Computed values

ScZn2Ga intermetallic (space group P4/mmm, tetragonal) by OFR2 → cell volume (4 atoms) 64.28 Å³
Ag2Hg2Nb3O10Sr2 (space group Cmmm, orthorhombic) by r2SCAN+rVV10 → cell volume (Z = 2) 582.9 Å³
SrPd2Cd2 (space group I4/mmm) by r2SCAN+rVV10 → cell volume 223.7 Å³, number of atoms in the cell 10
LiCa2AgCl6 (space group R3) by PET-MAD-S 1.6 (machine-learned potential) → cell volume (hexagonal axes, 30 atoms) 738.0 Å³
rock-salt CrSe (space group Fm-3m) by DFT (r2SCAN) → cell volume 150.6 Å³, number of formula units Z 4, volume per atom 18.82 Å³
Cu8Ag (space group I4/mmm) by DFT (r2SCAN) → cell volume 218.0 Å³, number of atoms in the cell 18
AsAuO4Pb (space group P-1, triclinic) by BLYP → cell volume 266.4 Å³, number of atoms in the cell 14
LiCl (lithium chloride) (space group P63/mmc, hexagonal) by PET-OMat-S (machine-learned potential) → cell volume (4 atoms) 80.05 Å³, volume per atom 20.01 Å³
cubic Heusler GaMnNi2 by PET-OMat-S (machine-learned potential) → cell volume (16 atoms) 193.9 Å³
magnesium lead sulfide Mg3PbS4 (space group Pm-3m, cubic) by DFT (r2SCAN) → cell volume 163.1 Å³, number of formula units Z 1
Zn2ZrTiO6 (space group C2/m) by PET-OMat-S (machine-learned potential) → cell volume 256.9 Å³, number of atoms in the cell 20
tantalum ruthenium gallium boride Ta2Ru5GaB2 (space group P4/mbm, tetragonal) by DFT (r2SCAN) → cell volume 254.4 Å³, number of formula units Z 2
Ti2FePt9 intermetallic (space group P4/mmm, tetragonal) by DFT (r2SCAN) → cell volume 179.0 Å³, number of formula units Z 1, volume per atom 14.92 Å³
NbRhIrCu (space group F-43m) by DFT (r2SCAN) → cell volume (Z = 4) 230.1 Å³
Pd2S3Se (space group P21, monoclinic) by r2SCAN+rVV10 → cell volume 238.2 Å³, number of formula units Z 2
H4P3Ra4Sb (space group R3m, rhombohedral) by DFT (PBEsol) → cell volume (hexagonal axes, Z = 3) 984.6 Å³
BaCoMnOSe2 (space group P21/m) by DFT (r2SCAN) → cell volume (Z = 2) 277.6 Å³
ZrNI (zirconium nitride iodide) (space group Cmcm, orthorhombic) by r2SCAN+D3 → cell volume 833.4 Å³, number of formula units Z 12
InBr (indium monobromide) (space group Pm-3m, cubic) by PET-MAD-S 1.6 (machine-learned potential) → cell volume 62.93 Å³, number of atoms in the cell 2, volume per atom 31.46 Å³
sodium magnesium sulfide Na2MgS2 (space group Ibam, orthorhombic) by DFT (r2SCAN) → cell volume (20 atoms) 448.0 Å³, volume per atom 22.40 Å³
LuTiN2 (space group P4/mmm) by DFT (PBE) → cell volume 46.11 Å³, number of formula units Z 1
LiBe2AsH2 (space group P21/m) by DFT (r2SCAN) → cell volume (Z = 2) 150.1 Å³
TlP5 (space group Pmc21) by DFT (r2SCAN) → cell volume (Z = 4) 570.5 Å³, volume per atom 23.77 Å³
CaHNiP (space group P63mc, hexagonal) by MS0 → cell volume (Z = 2) 120.8 Å³
K3WOS3Cl (space group Pca21) by r2SCAN+rVV10 → cell volume 943.2 Å³, number of formula units Z 4
hafnium tantalum silicide HfTaSi (space group I4/mmm, tetragonal) by DFT (r2SCAN) → cell volume 212.5 Å³, number of formula units Z 4
AgCd2GaS2Se2 (space group Fmm2, orthorhombic) by DFT (PBEsol) → cell volume 781.0 Å³, number of formula units Z 4, volume per atom 24.41 Å³
Al3Ga2NP4 (space group P1, triclinic) by MACE-MPA-0+D3(BJ) (machine-learned potential) → cell volume 177.9 Å³, number of formula units Z 1
tetragonal TlInSe2 (space group I4/mcm) by SevenNet-l3i5 (machine-learned potential) → cell volume (16 atoms) 478.7 Å³, volume per atom 29.92 Å³
GaAlP2 (space group R3m) by r2SCAN+rVV10 → cell volume (hexagonal axes) 243.0 Å³, number of formula units Z 3
Sc4GeSe2O (space group P2/m) by DFT (r2SCAN) → cell volume (Z = 1) 145.6 Å³
wolframite indium orthotantalate (space group P2/c, monoclinic) by DFT-LDA → cell volume 141.0 Å³, number of atoms in the cell 12, volume per atom 11.75 Å³